Simulation summary

Task: estimate the r²SCAN result for the (0001) surface plane of Mg13Ag3 intermetallic [P-6m2] (remark: on the Mg3Ag side of (0001), next to Ag and Mg).
Answer: energy barrier for dissociating gaseous H2 on the surface (r²SCAN) 0.776 eV, r2SCAN dissociative adsorption energy of H2 (adjacent fragments) -0.28 eV and energy of the H2 dissociation transition state with the r2SCAN functional 0.78 eV